TaMo7 (No. 139); PET-OMat-S (machine-learned potential); minimum optical phonon frequency ω_min at the Γ point (imaginary modes negative): 129.8 cm^-1
ScSbSe (No. 129), +4.5% uniaxial strain along [001]; r2SCAN meta-GGA; minimum optical phonon frequency ω_min at the Γ point (imaginary modes negative): 47.11 cm^-1
CdBeSSe (Cm); r2SCAN meta-GGA; minimum optical phonon frequency ω_min at the Γ point (imaginary modes negative): 33.01 cm^-1; mean high-frequency relative permittivity: 5.794; orientationally averaged refractive index in the long-wavelength limit: 2.407
InGaAlP3 (Imm2); DFT (PBEsol); minimum optical phonon frequency ω_min at the Γ point (imaginary modes negative): 73.70 cm^-1; mean high-frequency relative permittivity: 9.984; direction-averaged lattice contribution to the thermal conductivity at room temperature: 31.06 W/m-K; κl,avg (300 K, no isotope scattering): 31.45 W/m-K; orientationally averaged refractive index in the long-wavelength limit: 3.160